First-principles data

1. BaCo₂N₂ in No. 140: a learned potential, harmonic, on a structure that the potential relaxed and DFT didn't upper-to-lower edge frequency ratio of the lowest phonon band gap (machine-learning potential, 1 if no gap) 1.1, zero-point energy from a machine-learned potential 59.3 meV/atom, vibrational entropy at 298 K by a learned potential 131.0 J/(mol K)
2. Al₂NSiZr₅ in No. 12: a learned potential, harmonic, on a structure that the potential relaxed and DFT didn't upper-to-lower edge frequency ratio of the lowest phonon band gap (machine-learning potential, 1 if no gap) 1.12, zero-point energy from a machine-learned potential 43.6 meV/atom, vibrational entropy at 298 K by a learned potential 237.6 J/(mol K)
3. ScV2Ge in Cmcm: PET-OMat, harmonic, on a structure that the potential relaxed and DFT didn't upper-to-lower edge frequency ratio of the lowest phonon band gap (machine-learning potential, 1 if no gap) 1, zero-point energy from a machine-learned potential 35.8 meV/atom, vibrational entropy at 298 K by a learned potential 117.2 J/(mol K)
4. HfN₃NiY in No. 62: PET-MAD, harmonic, on a structure that the potential relaxed and DFT didn't upper-to-lower edge frequency ratio of the lowest phonon band gap (machine-learning potential, 1 if no gap) 1.29, zero-point energy from a machine-learned potential 65.3 meV/atom, vibrational entropy at 298 K by a learned potential 120.6 J/(mol K)